First-principles data

Within DFT-LDA, CO2 (carbon dioxide) (Fm-3m) is found to have a formation energy from the elements of 1.97 eV/atom.

Within r2SCAN meta-GGA, YbNiGe (Pnma) is found to have a formation energy from the elements of -0.70 eV/atom.

Within r2SCAN meta-GGA, ScPtAu (I4mm) is found to have a formation energy from the elements of -0.98 eV/atom.

IrRhO4 (Cmmm) was studied in r2SCAN meta-GGA (remark: doubtful: it includes the strain energy of another functional's geometry), where its formation energy from the elements equals -0.94 eV/atom.